Simulation summary

Formula & Method & Interfacial energy σ [J/m^2] \\
\hline
Pt on top of AlSb(110) & DFT (r2SCAN) & -2.78 \\
MgAg on top of ZnO(000$\bar{1}$) & DFT (r2SCAN) & -1.55 \\
Ir$_2$Si on top of O-terminated diamond(001) & DFT (r2SCAN) & -0.96 \\
Rh$_2$P on top of ZnO(0001) & DFT (r2SCAN) & 1.64 \\
CaSi on ZnSe(110) & DFT (r2SCAN) & -1.74 \\
Nb4N5 on AlN(000-1) & DFT (r2SCAN) & 1.23 \\
Ta$_2$C on top of Si(111) & DFT (r2SCAN) & 1.25 \\
Pd$_2$Si on top of InAs(110) & DFT (r2SCAN) & 0.724 \\
MoNi4 on GaN(10-10) & DFT (r2SCAN) & 2.42 \\
YTe on top of N-terminated diamond(111) & DFT (r2SCAN) & 3.46 \\
PtZn on top of SiGe(001) & DFT (r2SCAN) & 0.31 \\
Hf$_3$Rh$_5$ on top of AlP(001) & DFT (r2SCAN) & 0.90 \\
Ti$_3$Pt$_5$ on top of O-terminated diamond(110) & DFT (r2SCAN) & -0.14 \\
Nb$_3$Au$_2$ on top of diamond(110) & DFT (r2SCAN) & 3.40 \\
ScPd on top of AlSb(001) & DFT (r2SCAN) & 0.39 \\
W2B on CdTe(001) & DFT (r2SCAN) & 1.69 \\
NiSi2 on Si(111), with segregated Mg & DFT (r2SCAN) & 0.38 \\
MgY on top of Si(001) & DFT (r2SCAN) & -0.62 \\
Ir$_2$Si on top of Si(111), with segregated Sc & DFT (r2SCAN) & -0.97 \\
Mo$_2$N on top of ZnO(000$\bar{1}$) & DFT (r2SCAN) & 0.41 \\
ScIr on top of AlN(0001) & DFT (r2SCAN) & 1.96 \\
PtGe on top of AlN(0001) & DFT (r2SCAN) & 1.69 \\
TiTe on top of 4H-SiC(000$\bar{1}$) & DFT (r2SCAN) & 1.72 \\
ZrGe on CdTe(001) & DFT (r2SCAN) & 0.57 \\
Ta$_5$Si$_3$ on top of Si(001), with segregated Pt & DFT (r2SCAN) & 1.13 \\
Ru$_2$P on top of Ge(111) & DFT (r2SCAN) & 0.70 \\
Na on top of 3C-SiC(001) & DFT (r2SCAN) & 1.77 \\
VSi$_2$ on top of Ge(111) & DFT (r2SCAN) & 1.82 \\
Ca on top of BP(110) & DFT (r2SCAN) & -1.67 \\
LaZn$_5$ on top of 3C-SiC(110) & DFT (r2SCAN) & 2.00 \\
ScSi on top of AlGaAs$_2$(110) & DFT (r2SCAN) & 0.229 \\
Er3Si5 on Si(111), with segregated Bi & DFT (r2SCAN) & 0.81 \\